Simulation summary

DFT (r2SCAN) run on tetragonal CaNPRh (P4/nmm, #129) finished: nearest neighbours (P–N) = 1.62 Å, nearest neighbours (Ca–N) = 2.33 Å, nearest neighbours (Rh–P) = 2.33 Å
r²SCAN+U run on hexagonal neptunium tribromide (P63/m, #176) finished: nearest neighbours (Np–Br) = 3.06 Å
DFT (r2SCAN) run on cubic HfMn5 (F-43m, #216) finished: nearest neighbours (Mn–Mn) = 2.46 Å, nearest neighbours (Hf–Mn) = 2.91 Å
r²SCAN+rVV10 run on orthorhombic AsBa2BiHg (Cmc21, #36) finished: nearest neighbours (Hg–As) = 2.82 Å, nearest neighbours (Hg–Bi) = 3.15 Å, nearest neighbours (Ba–As) = 3.18 Å
DFT (r2SCAN) run on tetragonal Cd2Ge7O16 (P-4b2, #117) finished: nearest neighbours (Ge–O) = 1.75 Å, nearest neighbours (Cd–O) = 2.25 Å
DFT (r2SCAN) run on trigonal GeO6SeSr (P312, #149) finished: nearest neighbours (Se–O) = 1.81 Å, nearest neighbours (Ge–O) = 1.89 Å, nearest neighbours (Sr–O) = 2.52 Å
DFT (r2SCAN) run on RbNa2SnF8 (P2/m) finished: nearest neighbours (F–F) = 1.95 Å, nearest neighbours (Sn–F) = 1.97 Å, nearest neighbours (Na–F) = 2.24 Å, nearest neighbours (Rb–F) = 2.79 Å
DFT (r2SCAN) run on orthorhombic Ir5Ti4V (Pmmm, #47) finished: nearest neighbours (V–V) = 2.54 Å, nearest neighbours (Ti–Ir) = 2.61 Å, nearest neighbours (V–Ir) = 2.65 Å
DFT (r2SCAN) run on monoclinic N3Si3Ti4Y2 (C2/c, #15) finished: nearest neighbours (Ti–N) = 2.08 Å, nearest neighbours (Y–N) = 2.38 Å, nearest neighbours (Si–Si) = 2.70 Å
DFT (r2SCAN) run on triclinic B4Bi2Cu5O14 (P-1, #2) finished: nearest neighbours (B–O) = 1.36 Å, nearest neighbours (Cu–O) = 1.89 Å, nearest neighbours (Bi–O) = 2.15 Å
r²SCAN+U+rVV10 run on trigonal Br6NiTc (P-31m, #162) finished: nearest neighbours (Tc–Br) = 2.52 Å, nearest neighbours (Ni–Br) = 2.55 Å
r²SCAN+rVV10 run on Td-molybdenum ditelluride finished: nearest neighbours (Mo–Te) = 2.70 Å
r²SCAN+U run on rhombohedral Ca2MnO6Pu (R-3, #148) finished: nearest neighbours (Mn–O) = 1.93 Å, nearest neighbours (Pu–O) = 2.18 Å, nearest neighbours (Ca–O) = 2.34 Å
DFT (r2SCAN) run on cubic NiSbSe (P213, #198) finished: nearest neighbours (Ni–Se) = 2.49 Å, nearest neighbours (Ni–Sb) = 2.57 Å
DFT (r2SCAN) run on tetragonal AgBa2Pt4Sn3 (P-4m2, #115) finished: nearest neighbours (Pt–Sn) = 2.67 Å, nearest neighbours (Pt–Ag) = 2.75 Å, nearest neighbours (Ba–Ag) = 3.56 Å
r²SCAN+rVV10 run on C9H12CuN4O4 (P-1) finished: nearest neighbours (O–H) = 0.97 Å, nearest neighbours (C–H) = 1.08 Å, nearest neighbours (C–O) = 1.25 Å, nearest neighbours (C–N) = 1.33 Å, nearest neighbours (Cu–N) = 1.96 Å
DFT (r2SCAN) run on Co10AlB3 (Fm-3m) finished: nearest neighbours (Co–B) = 2.02 Å, nearest neighbours (Co–Al) = 2.36 Å
DFT (r2SCAN) run on YbPdGa (Pnma) finished: nearest neighbours (Pd–Ga) = 2.59 Å, nearest neighbours (Yb–Pd) = 2.93 Å
r²SCAN+rVV10 run on monoclinic KPPbS4 (P21/m, #11) finished: nearest neighbours (P–S) = 2.04 Å, nearest neighbours (Pb–S) = 2.92 Å, nearest neighbours (K–S) = 3.25 Å
DFT (r2SCAN) run on monoclinic Li2PuSe6Zr2 (C2/m, #12) finished: nearest neighbours (Li–Se) = 2.71 Å, nearest neighbours (Zr–Se) = 2.71 Å, nearest neighbours (Pu–Se) = 2.89 Å
DFT (r2SCAN) run on cubic sodium tungstate finished: nearest neighbours (W–O) = 1.78 Å, nearest neighbours (Na–O) = 2.38 Å
r²SCAN+rVV10 run on rhombohedral H6Na2O6Pb (R-3, #148) finished: nearest neighbours (O–H) = 0.97 Å, nearest neighbours (Pb–O) = 2.18 Å, nearest neighbours (Na–O) = 2.37 Å
DFT (r2SCAN) run on Sc4Co3In (P4/mmm) finished: nearest neighbours (Sc–Co) = 2.68 Å, nearest neighbours (Sc–In) = 3.12 Å
r²SCAN+rVV10 run on trigonal ordered W0.75Mo0.25SeS (P3m1, #156) finished: nearest neighbours (Mo–S) = 2.42 Å, nearest neighbours (W–S) = 2.42 Å, nearest neighbours (W–Se) = 2.52 Å